Crystal, Space group, System, Method, Remark, Result
CeMgZn2, "Fm-3m, #225", -, DFT-r2SCAN, -, states at the Fermi level per eV per atom of its element (Ce 5d) 0.75; states at the Fermi level per eV per atom of its element (Ce 4f) 1.30; states at the Fermi level per eV per atom of its element (Zn 3d) 0.008
MgHgO2, C2/c, -, r2SCAN shifted to the HSE06 gap, -, refractive index at long wavelengths 2.19; electronic permittivity 4.82; refractive index at 589 nm 2.28; birefringence at long wavelengths 0.374; birefringence at 589 nm 0.426; Abbe number 19
LiLuNiPb, "F-43m, #216", (001) in-plane biaxial strain of +1%, DFT-HSE06, "doubtful: the k-points may have missed a band edge, or a crossing of bands", calculated smallest direct gap 0.987 eV
Ta4WRu3, "P4/mmm, #123", -, DFT-PBEsol, -, lowest optical phonon at the zone centre (negative if imaginary) 61.98 cm⁻¹
ScNb2Al4, "I4/mmm, #139", -, DFT-r2SCAN, -, states at the Fermi level 0.36 per eV per atom
La2Ti3O9, "P-1, #2", -, DFT-r2SCAN, -, volume 13 Å³/atom
FrGdO2, "P63/mmc, #194", -, DFT-r2SCAN, -, field gradient Vzz (O) 0.152 ×10²¹ V/m²; field gradient's asymmetry (O) 0.07; quadrupole coupling size (O) 0.094 MHz; highest NQR line (O) 0.028 MHz
NiSi, -, "(001) slab, approximately 11 Å thick, with Hf on the outermost Ni sites", DFT-PBEsol, -, density of states within about 0.2 eV of the Fermi level 0.387 states/eV per atom
InCrTe4, "C2/m, #12", -, r2SCAN+rVV10, -, plasma frequency 2.75 eV; rms Fermi velocity 3.91 ×10⁵ m/s; resistivity times mean free path 27.5 ×10⁻¹⁶ Ω m²; lowest plasma frequency 2.54 eV; highest plasma frequency 2.88 eV; resistivity times mean free path along best axis 24.9 ×10⁻¹⁶ Ω m²
Cs6AmS4, P63mc, -, r2SCAN+rVV10, -, energy above hull 22 meV/atom; cohesive energy 3.22 eV/atom; density 4.44 g/cm³; formation energy with spin-orbit coupling -1.432 eV/atom
Ruddlesden-Popper Ca2MnO4, "I41/acd, #142", -, r2SCAN+U, -, nearest neighbours (Mn–O) 1.86 Å; nearest neighbours (Ca–O) 2.30 Å
NaErS2, "R-3m, #166", evaluated at temperature T = 300 K, DFT-r2SCAN, -, median free path (heat carriers) 20 nm; median speed (heat carriers) 2.3 km/s; median lifetime (heat carriers) 9.2 ps
Hf3Mo2Pd, "P4/mmm, #123", -, r2SCAN-L, -, calculated band gap 0.0 eV
α-Al2O3, "R-3c, #167", F_O–Ge_Al pair, PBE0, some electrons of F_O–Ge_Al(-4) may be the host's own; some electrons of Ge_Al(-3) may be the host's own, binding energy (positive if they attract) (F_O(-1) + Ge_Al(-3) → F_O–Ge_Al(-4)) 2.51 eV
CaSn2, "Cmmm, #65", -, DFT-r2SCAN, -, unscreened plasma energy of free electrons 5.65 eV; least unscreened plasma energy over polarisations 4.63 eV; lowest plasmon 12.91 eV; plasmonic quality −ε1/ε2 at 633 nm 0.96; sunlight absorbed by an opaque piece 25 %; daylight through a 10 nm film 22 %
HfMoCo4, "F-43m, #216", -, DFT-r2SCAN, -, "sizes of spin moments (with spin-orbit coupling, Mo) 1.05 μB; sizes of spin moments (with spin-orbit coupling, Co) 1.76 μB; net spin moment (with spin-orbit coupling) 7.46 μB per formula unit"
Mg2Pd9Zn, "P4/mmm, #123", -, DFT-r2SCAN, -, field gradient Vzz (Mg) 0.02 ×10²¹ V/m²; field gradient Vzz (Zn) -0.17 ×10²¹ V/m²; field gradient's asymmetry (Zn) 0.00; quadrupole coupling size (Zn) 0.515 MHz; highest NQR line (Zn) 0.154 MHz
Ba8AgZn2, "C2/m, #12", -, DFT-r2SCAN, -, mean Bader basin volume (Ba) 41.9 Å³; mean Bader basin volume (Ag) 56.2 Å³; mean Bader basin volume (Zn) 51.3 Å³
Pb4S2SeTe, "R3m, #160", -, DFT-HSE06, doubtful, hole mass (harmonic mean over directions) 0.125 m_e
CaCuAl4, "Cmcm, #63", -, "r2SCAN+rVV10, from the optical spectrum", -, plasma energy of the free electrons 4.83 eV
Hf3Zr3GaBi2, "P-62m, #189", -, DFT-r2SCAN, -, colour CIELAB (L*) 76; colour CIELAB (a*) 4; colour CIELAB (b*) 11; colour CIELAB (C*) 12
MgGaRhO4, P4122, -, DFT-r2SCAN, -, mean electron mass 0.87 m_e
Sr3Sc2Ge3O12, "Ia-3d, #230", -, DFT-r2SCAN, -, calculated band gap 4.0 eV
HoUSe4, "C2/m, #12", -, DFT-HSE06, 4f levels left out, calculated band gap 1.7 eV
NiCr2TiO6, "R3, #146", evaluated at temperature T = 600 K, r2SCAN+U, -, cubic forces at classical thermal displacements percent of harmonic 20; four phonon percent of heat carrying phonons scattering 6; tunnelling percent of conductivity 6
Ba2GaSb2, "Ibam, #72", -, r2SCAN+rVV10, -, colour CIELAB (L*) 67; colour CIELAB (a*) -1; colour CIELAB (b*) -1; colour CIELAB (C*) 2
W2Se3S, P-6m2, electrons, r2SCAN+SOC, "The undoped crystal's own electrons and holes change the coefficient by 10 μV/K or more up to 10¹⁸ per cm³ at 600 K and up to 10¹⁹ at 900 K, and the second set's often at heavier doping and lower temperature too. Those values hang on the gap, and on giving electrons and holes the same relaxation time. r2SCAN usually makes a gap too narrow. HSE06 gives these bands a gap of 0.77 eV", highest power factor over relaxation time (300 K) 4.2 ×10¹⁰ W/(m K² s); highest power factor over relaxation time (600 K) 8.2 ×10¹⁰ W/(m K² s); highest power factor over relaxation time (900 K) 14 ×10¹⁰ W/(m K² s)
BaPt4B4, "I4/m, #87", -, DFT-r2SCAN, -, nearest neighbours (Pt–B) 2.11 Å; nearest neighbours (Ba–B) 3.29 Å
YGe2, I41/amd, -2% biaxial strain in the (001) plane, DFT (LDA), -, "density of states within about 0.2 eV of the Fermi level 0.340 states/eV per atom; energy relative to the unstrained cell 9.193 meV/atom; mean in-plane stress, positive in tension -3.641 GPa"
K4SrNp3O12, Im-3m, -, r2SCAN+U, -, energy above hull 0.0 meV/atom; density 5.91 g/cm³
BaCaTiSnO6, "F-43m, #216", -, rigid-ion Morse (force field), -, bulk modulus 162 GPa
YAlCO, "P63mc, #186", evaluated at temperature T = 600 K, DFT-r2SCAN, -, median free path (heat carriers) 30 nm; median speed (heat carriers) 4.4 km/s; median lifetime (heat carriers) 5.9 ps